At the r2SCAN+rVV10 level, NdRhO₃(011) (Pnma) on a ZrSiO₄(110) (I4₁/amd) substrate shows a W_sep of 1.86 J/m2, a shortest interatomic distance across the interface of 1.98 angstrom and an interface dipole potential of -1.11 eV.
At the r2SCAN+rVV10 level, a film of Pt₃Sn(111) on V₂O₅(001) (remark: this method failed a lab check: a work of adhesion's change between two substrates) shows a W_sep of 0.73 J/m2, a work of adhesion W_ad (at most 2γ_metal) of 0.73 J/m2 and a θ_c of 125 deg.
At the r2SCAN+rVV10 level, a film of Ga(010) on AlF₃(101̄0) (remark: this method failed a lab check: a work of adhesion's change between two substrates) shows a W_sep of 0.19 J/m2, a work of adhesion W_ad (at most 2γ_metal) of 0.19 J/m2 and a θ_c of 149 deg.
According to r2SCAN+rVV10, F-43m GaN(100) on F-43m ScAuSn(100), fit 2 has a W_sep of 3.22 J/m2, a shortest interatomic distance across the interface of 1.94 angstrom and an interface dipole potential of 2.52 eV.
At the r2SCAN+rVV10 level, F-43m AlAs(110) on P21/c LaTaO4(100) shows a W_sep of 1.30 J/m2, a shortest interatomic distance across the interface of 1.84 angstrom and an interface dipole potential of 2.29 eV.
At the r2SCAN+rVV10 level, KMgH₃(110) (Pm3̄m) on a RuSi(110) (P2₁3) substrate shows a W_sep of 1.67 J/m2, a shortest interatomic distance across the interface of 1.54 angstrom and an interface dipole potential of -1.27 eV.
At the r2SCAN+rVV10 level, CuAu(101) on TaC(110) (rock salt structure) shows a W_sep of 3.67 J/m2, a work of adhesion W_ad (at most 2γ_metal) of 2.81 J/m2, a θ_c of 0 deg and an interface distance d_int of 2.05 angstrom.
At the r2SCAN+rVV10 level, GeS(001) (Pnma) on a MgSiN₂(010) (Pna2₁) substrate shows a W_sep of 0.527 J/m2, a shortest interatomic distance across the interface of 2.02 angstrom and an interface dipole potential of 0.247 eV.
According to r2SCAN+rVV10, I-4 Ni3P(101) on Pnma SrCaSi(100) (remark: this method failed a lab check: work of separation) has a W_sep of 1.97 J/m2.
According to r2SCAN+rVV10, RbCaF₃(110) (Pm3̄m) on a BaTiO₃(112̄0) (R3m) substrate has a W_sep of 1.14 J/m2, a shortest interatomic distance across the interface of 2.02 angstrom and an interface dipole potential of -0.65 eV.
According to r2SCAN+rVV10, Ca₂Sn(001) (Pnma) on a ZnS(100) (F4̄3m) substrate has a W_sep of 1.68 J/m2, a shortest interatomic distance across the interface of 2.58 angstrom and an interface dipole potential of -2.87 eV.
According to r2SCAN+rVV10, LaCd(110) (Pm3̄m) on a LaAsTe(001) (Pnma) substrate (remark: this method failed a lab check: work of separation) has a W_sep of 1.41 J/m2.
According to r2SCAN+rVV10, Ag(110) (Fm3̄m) on a SrF₂(110) (Fm3̄m) substrate, coincidence cell 4 (remark: this method failed a lab check: work of separation) has a W_sep of 0.451 J/m2.
At the r2SCAN+rVV10 level, P42/mnm TiO2(101) on R-3m CdCN2(01-12), fit 2 shows a W_sep of 0.796 J/m2, a shortest interatomic distance across the interface of 2.15 angstrom and an interface dipole potential of 0.887 eV.
According to r2SCAN+rVV10, V₂AlC(0001) (P6₃/mmc) on a HoTl(111) (Pm3̄m) substrate has a W_sep of 2.80 J/m2, a shortest interatomic distance across the interface of 2.72 angstrom and a work function difference (V₂AlC minus HoTl) of 0.66 eV.
At the r2SCAN+rVV10 level, Co(0001) (P6₃/mmc) on a SnSb₂Te₄(0001) (R3̄m) substrate (remark: this method failed a lab check: work of separation) shows a W_sep of 1.31 J/m2.